Calculated properties

## spinel MgRh₂O₄
r²SCAN results
calculated density: 6.26 g/cm3
atomisation energy per atom: 4.92 eV per atom

## ThTiBr₈ (No. 82)
HSE results
calculated band-gap energy: 2.6 eV